Computed values

ilmenite-type ZnTiO₃ by r2SCAN → fixed-lattice dE_CBM/dT at room temperature -0.28 meV/K, conduction band edge shift due to zero-point motion in a fixed cell -326 meV, conduction band edge shift at room temperature (fixed lattice) -365 meV
BaSrSn2Sb in Imm2 by r2SCAN+rVV10 → intraband plasma frequency 2.57 eV, Fermi-surface rms average of vF 4.97 ×10⁵ m/s, λ × ρ0 39.5 ×10⁻¹⁶ Ω m², minimum unscreened plasma frequency 2.40 eV, ωp,max 2.83 eV, ρλ product along the best axis 34.0 ×10⁻¹⁶ Ω m²
tetragonal Zr₅Cu₄Zn in P4/mmm, #123 by r2SCAN → shear modulus of elasticity 38.3 GPa, Young's modulus E 104 GPa, Poisson's ratio 0.36, volumetric mass density 7.34 g/cm^3, modulus of hydrostatic compression 120 GPa, universal anisotropy factor AU 0.46
triclinic In₄Ga₃As₂Sb₅ in P1, #1, neutral In_As (next to 4 Ga and 2 In), 28-atom cell by PBEsol → average outward displacement of the defect's nearest neighbors 0.254 Å, maximum atomic displacement in the host lattice 0.319 Å
rhombohedral TlAg₂RuCl₆ in R-3, #148 by r2SCAN+rVV10 → heat of formation -0.81 eV atom⁻¹
Na3NdSc2Te6 in C2/m, Na vacancy, site 2a at 0 0 0, in the growth that favours it most by r2SCAN+rVV10 with HSE06 band edges → formation energy at the VBM for charge state 0 0.97 eV, formation energy at the VBM for charge state -1 0.99 eV
tetragonal LaCuSb₂ in P4/nmm, #129 by PBEsol → heat of formation -0.76 eV atom⁻¹
R-3m MoB2(10-14) on P-4m2 AlGaAs2(100) [zincblende (110)] by r2SCAN+rVV10 → shortest interfacial contact distance 2.11 Å, interfacial dipole 0.330 eV